DFT results

B2NP [P-4m2, tetragonal], -1.5% biaxial (001) strain at constant perpendicular cell length by LDA -> calculated electronic band gap 1.1 eV
Li4AgI [R-3m, rhombohedral] by r2SCAN+rVV10 -> mass density 3.55 g/cm^3, signed distance to the hull of all other phases (positive above) 72 meV/atom, cohesive energy per atom 2.29 eV/atom, total DOS at the Fermi energy 0.27 per eV per atom
CaPd2P2 [Fmmm, orthorhombic] by WC -> calculated electronic band gap 0.0 eV [observed: CaPd2P2 (ThCr2Si2 type, I4/mmm): band gap 0 eV (a metal, no gap)]
TiSi3C4 [P3m1] by LDA -> V/N 11 A^3/atom
B2 LaHg by PBE -> DOS near EF (about ±0.2 eV) 1.452 states/eV per atom, average electron speed at the Fermi level 3.171 10⁵ m/s
AcOCl [P4/nmm] by r2SCAN+rVV10 (remark: without LO-TO splitting) -> highest-frequency Γ mode without LO–TO splitting 450 cm-1
ZrTa2C3 [P-3m1] by r2SCAN -> DOS near EF (about ±0.2 eV) 0.270 states/eV per atom
Re4RuAl2 [I4/mmm, tetragonal] by r2SCAN -> formation energy per atom -0.3 eV/atom
ordered TaO2I0.5Br0.5 [Amm2, orthorhombic] by HSE06 -> calculated direct band gap 1.95 eV
ThGa2 [I4_1/amd, tetragonal] by PBEsol -> electrical resistivity of a square nanowire 8 nm wide at 300 K 118.6 uOhm cm
TaRh3H [Pm-3m, cubic] by linear response in PBEsol -> λep 0.31
Zr4C3H [R-3m, rhombohedral] by r2SCAN -> maximum local magnetic moment 0.10 Bohr magnetons, Js 0.07 T, absolute DOS spin polarization at EF 48 %